Calculations on Ca2Zn3Ga4Ge [P-4m2] with r2SCAN yield a reflectivity at 450 nm of 60 %, a reflectivity at 550 nm of 58 %, a reflectivity at 633 nm of 60 % and a reflectivity at 650 nm of 58 %. Calculations on NaLaIn2Br6 [R3] with r²SCAN+rVV10 shifted to the HSE06 gap yield a long-wavelength limit of the optical refractive index n_∞ of 1.97, an optical dielectric constant of 3.87, an index of refraction at 589 nm of 2.04, a long-wavelength Δn of 0.032, a birefringence (λ = 589 nm) of 0.036 and a ν_d of 17.